DFT results

crystal, space group, system, functional, remark, result
Ga2HgO4, "Pnma, No. 62", (101) slab, DFT-r2SCAN, -, surface energy γ 0.95 J/m²
amorphous 78.9SiO2-14.3Ta2O5-6.9MgO (mol%), -, -, DFT-r2SCAN, a learned potential made the glass, formation energy -2.914 eV/atom